formula	symmetry	theory	remark	result
Au1 Cl31 Re8 Se8 Te8	No. 1	HSE06+D3	-	magnetic moment per formula unit 0.00 μB
Cu3 Fe1 Pd4	No. 123	r2SCAN	-	magnetic moment 4.11 μB per formula unit
Cs1 O8 P2 Ta1	No. 148	r2SCAN	-	total magnetic moment per formula unit 0.00 μB
B4 Co1 Fe1 Ni2	No. 25	PBE	another spin order may be lower	net moment 1.32 μB per formula unit
Ba16Co15VO48	P-1	r2SCAN+U	the magnetic order is undecided	net moment 0.00 μB per formula unit
manganese diselenide (MnSe2)	No. 205	RPBE	other calculations of this phase find no net moment	magnetic moment 1.04 μB/formula unit
GeSb4Te4	P-3m1	r2SCAN+D4	-	net magnetic moment 0.00 μB/formula unit
Cu1 O7 S2	No. 2	PBEsol+SOC	other calculations of this phase find no net moment	magnetic moment per formula unit 1.00 μB
B3 beryllium selenide	-	r2SCAN	-	total magnetic moment 0.00 μB/formula unit
Ge2 O4 Sc4 Te1	No. 139	r2SCAN	-	net moment per formula unit 0.00 μB
Cs1 Gd1 Ru4 Si4	No. 123	r2SCAN	the magnetic order is undecided	magnetic moment 0.00 μB per formula unit
Co1 Ni1 Si2	No. 4	r2SCAN	-	net magnetic moment 0.00 μB/formula unit